First-principles data

Q: What does r2SCAN with spin–orbit coupling give for ordered HfCoIrGa0.5Al0.5 (space group No. 115)?
A: The MAE per unit volume is -4.03 MJ/m³ and the E_MAE is -1.5 meV per magnetic atom.

Q: What does r2SCAN with spin–orbit coupling give for Sr6MgRu2O12 (space group No. 12)?
A: The MAE per unit volume is 0.075 MJ/m³ and the E_MAE is 0.067 meV per magnetic atom.

Q: What does r2SCAN with spin–orbit coupling give for Mn2ZrWO8 (space group No. 65)?
A: The MAE per unit volume is 1.68 MJ/m³ and the E_MAE is 0.73 meV per magnetic atom.

Task: estimate the r2SCAN with spin–orbit coupling result for Mn2ZrGe4O12 (space group No. 125).
Answer: MAE per unit volume 0.076 MJ/m³ and E_MAE 0.054 meV per magnetic atom

Q: What does r2SCAN with spin–orbit coupling give for CsFeMo2O8 (space group P-3m1)?
A: The MAE per unit volume is 0.026 MJ/m³ and the E_MAE is 0.037 meV per magnetic atom.

Q: What does r2SCAN with spin–orbit coupling give for Mn2TiS4 (space group No. 12)?
A: The MAE per unit volume is 0.12 MJ/m³.

Task: estimate the r2SCAN with spin–orbit coupling result for WMnP (space group No. 62).
Answer: MAE per unit volume 3.75 MJ/m³ and E_MAE 0.88 meV per magnetic atom

Q: What does r2SCAN with spin–orbit coupling give for MnTi3Se6 (space group No. 148)?
A: The MAE per unit volume is -0.45 MJ/m³, the E_MAE is -0.59 meV per magnetic atom and the magnetization due to electron spin is 0.17 T.

Q: What does r2SCAN with spin–orbit coupling give for Ti2FeRhSb2 (space group R3m)?
A: The MAE per unit volume is -0.23 MJ/m³ and the E_MAE is -0.16 meV per magnetic atom.

Task: estimate the r2SCAN with spin–orbit coupling result for MnIr6In5 (space group No. 65).
Answer: MAE per unit volume 0.84 MJ/m³, E_MAE 1.0 meV per magnetic atom, μ₀H_a 7.4 T, magnetic hardness parameter κ 3.57, upper limit of the energy product 17 kJ/m³ and magnetization due to electron spin 0.29 T

Task: estimate the r2SCAN with spin–orbit coupling result for MgMn3Ru3P4 (space group No. 187).
Answer: MAE per unit volume -0.95 MJ/m³ and E_MAE -0.29 meV per magnetic atom

Task: estimate the r2SCAN with spin–orbit coupling result for Ag3Mg2RuO6 (space group No. 12).
Answer: MAE per unit volume 0.77 MJ/m³ and E_MAE 0.67 meV per magnetic atom